crystal	symmetry	case	method	result
Na4Ga3Ge3O12(OH)	#161	gap: HSE06, wavelength: 589, thickness: 500	r²SCAN with independent particles and HSE06's gap	spread of the onset of absorption between polarisations 0.63 eV; absorption coefficient at 589 nm 0.00 per μm; limiting solar efficiency of a film 500 nm thick 0.0 %; electronic permittivity by independent particles 2.45; Abbe number 45.3
NaAgMnBr6	P312	-	r²SCAN+U+rVV10	electron mass (in the ab plane) 3.4 m_e; electron mass (along c) 13 m_e